{"formula": "AlGa₃NAs₃", "sg": "Cm", "xc": "GGA-PBE", "volume of the conventional unit cell (Z = 2) [Å³]": 318.3, "volume per atom [Å³]": 19.89}
{"formula": "RhIn₃", "sg": "P4₂/mnm", "xc": "r²SCAN", "unit cell volume (Z = 4) [Å³]": 355.0}
{"formula": "Mo₃S₄SeTe", "sg": "Cm", "xc": "GFN1-xTB (tight binding)", "remark": "doubtful: it relaxed to a cell whose proportions differ from the given one's by over 8%", "unit cell volume [Å³]": 333.2, "number of atoms in the cell": 18}
{"formula": "CoGaGe", "sg": "Pnma", "xc": "r²SCAN", "conventional cell volume (12 atoms) [Å³]": 172.3, "volume per atom [Å³]": 14.36}